Calculated properties

Q: What does PBE0 give for Ga on Si's site next to interstitial Na in alpha-quartz SiO2 in P3221?
A: The (0/1+) donor level above the valence band is 0.90 eV.